Computed values

Within GW (G0W0@r2SCAN), ordered In0.25Al0.75As (P-43m, cubic) (start: r²SCAN) is found to have a calculated VBM–CBM gap of 2.44 eV. Within hybrid DFT (HSE06), Fe2PSiY (I4mm, tetragonal) is found to have a calculated VBM–CBM gap of 0.00 eV. Electrons in BGeLiO4 (I-4, tetragonal) was studied in r2SCAN with spin–orbit coupling, where its Seebeck coefficient (1e+18 cm⁻³ doping, 900 K) equals -569 uV/K, its Seebeck coefficient (1e+19 cm⁻³ doping, 900 K) equals -372 uV/K and its Seebeck coefficient (1e+20 cm⁻³ doping, 900 K) equals -186 uV/K. Within DFT (r2SCAN), crystalline Ir3Rh on amorphous Al2O3 with 4.5 O/nm² between them (remark: a learned potential made the glass) is found to have a work function of the separated electrode of 6.112 eV and a work of separation W_sep without relaxation of 1.552 J/m^2. Al11Mg17Sn (Cm, monoclinic) was studied in DFT (r2SCAN), where its Al-3p N(E_F) per eV per Al atom equals 0.30, its Sn-5s N(E_F) per eV per Sn atom equals 0.084 and its Sn-5p N(E_F) per eV per Sn atom equals 0.28. BiSe2 (C2/m, monoclinic) (orbitals: Bi Se) was studied in r2SCAN+D3, where its energy of exfoliation equals 25.5 meV/Å², its Bi s contribution to the monolayer valence band maximum equals 5 %, its proportion of bismuth p states at the top of the valence band of a free-standing single layer equals 2 %, its Se s contribution to the monolayer valence band maximum equals 0.00 %, its proportion of selenium p states at the top of the valence band of a free-standing single layer equals 92 % and its Bi s contribution to the monolayer conduction band minimum equals 3 %. Within hybrid DFT (HSE06), HgMgP4Si2 (I-4, tetragonal) is found to have a calculated VBM–CBM gap of 2.20 eV. Within r2SCAN with spin–orbit coupling, electrons in InScTe3 (Cmc21, orthorhombic) (remark: The undoped crystal's own electrons and holes change the coefficient by 10 μV/K or more up to 10¹⁸ per cm³ at 600 K and up to 10¹⁹ at 900 K, and the second set's often at heavier doping and lower temperature too. Those values hang on the gap, and on giving electrons and holes the same relaxation time. r2SCAN usually makes a gap too narrow. HSE06 gives these bands a gap of 0.86 eV) is found to have a Seebeck coefficient (1e+18 cm⁻³ doping, 600 K) of -404 uV/K, a Seebeck coefficient (1e+19 cm⁻³ doping, 600 K) of -421 uV/K, a Seebeck coefficient (1e+20 cm⁻³ doping, 600 K) of -228 uV/K and a Seebeck coefficient (1e+21 cm⁻³ doping, 600 K) of -67 uV/K.